First-principles data

Zr₂CBi (R-3m)
functional: DFT-r2SCAN
interband ε2 at 0.5 eV: 45
interband ε2 at 0.75 eV: 33
interband ε2 at 1 eV: 32
interband ε2 at 1.25 eV: 21
interband ε2 at 1.5 eV: 15
interband ε2 at 2 eV: 17

Mg₂AsN₃ (Cmc2₁), As-on-N antisite defect, at (0.15, 0.19, 0.41) on the 8b Wyckoff position
functional: DD-RSH-CAM
remark: further charges may be stable
(4+/2+) transition level above the valence band: 0.70 eV
(4+/2+) transition level below the conduction band: 4.25 eV
(2+/+) double donor level above the valence band: 0.81 eV
(2+/+) double donor level below the conduction band: 4.15 eV
(+/0) donor level above the valence band: 1.55 eV
(+/0) donor level below the conduction band: 3.41 eV

Pb2MgO2Cl2 (C2/m)
functional: r²SCAN+rVV10 shifted to the HSE06 gap
principal refractive index at 589 nm (axis nearly normal to the ab plane): 2.11
index of refraction at 7° to the a-axis for a wavelength of 589 nm: 2.15
nb(589 nm): 2.17

Ba₄AsPI₂ (P2/m)
functional: r²SCAN+rVV10 shifted to the HSE06 gap
n(589 nm, E ⊥ ab): 2.70
nb(589 nm): 2.73
index of refraction for a-polarized light (589 nm): 2.74

CoNi₄Ga₅ (P4/mmm)
functional: DFT-r2SCAN
average imaginary part of the interband relative permittivity (800–2500 nm): 13

Y₂Cu (Pnma)
functional: DFT-r2SCAN
shear elastic modulus: 22.0 GPa
Young's modulus: 58.4 GPa
ν: 0.33
density: 5.39 g/cm3
incompressibility K: 56.1 GPa
universal elastic anisotropy (AU): 1.9

cubic scandium(III) oxide (Ia-3), Ru in an interstitial position
functional: r²SCAN with HSE06 band edges
remark: further charges may be stable
unpaired-spin count for q = +4: 2
unpaired-spin count for q = +3: 1
unpaired-spin count for q = +2: 0.00
unpaired-spin count for q = +1: 1
unpaired-spin count for q = 0: 0.00

BaMg₂Ga₂N₄ (Cm)
functional: DFT-r2SCAN
2p orbital population per N atom (occupied states): 4.6
occupied N 2p band center relative to the valence band maximum: -1.80 eV

Sc₂Ru (I4/mmm)
functional: DFT-r2SCAN
V/N: 20 A^3/atom

(SeBrF₅)(SeF₆)₁₁ (P1)
functional: optB86b-vdW
density: 3.25 g/cm3
energy relative to competing phases: 14 meV atom⁻¹

I4/mcm Ba3SiO5(112) on P2/c InTaO4(110)
functional: r²SCAN+rVV10
W_sep: 1.10 J/m²
shortest nearest-neighbor distance across the interface: 2.00 angstrom
interface dipole: -2.08 eV

Ag₂Ti₄O₉ (C2/m), Co atom occupying a Ti lattice site, Wyckoff position 4i (0.3, 0, 0.61)
functional: r²SCAN with HSE06 band edges
(+/0) donor level above the valence band: 0.47 eV
(+/0) donor level below the conduction band: 2.71 eV
(0/−) acceptor level above the valence band: 0.88 eV
(0/−) acceptor level below the conduction band: 2.30 eV
(−/2−) double acceptor level above the valence band: 1.47 eV
(−/2−) double acceptor level below the conduction band: 1.70 eV

Ba₃InAs₃ (Pnma)
functional: r²SCAN+rVV10 and r²SCAN
effective LO phonon energy ħω_LO: 20 meV

amorphous Ge38As29Se33
functional: r²SCAN+rVV10
remark: a learned potential made the glass; this method failed its lab check; its conductivities tend to be low
Allen-Feldman thermal conductivity at 600 K: 0.201 W/(m K)

ScPt2Zn (P63/mmc)
functional: DFT-HSE06
DOS within ~0.4 eV of EF: 0.336 states/eV per atom

Nb₈Au (I4/mmm), (001) in-plane biaxial strain of +1%
functional: DFT-PBEsol
calculated bandgap energy: 0.0 eV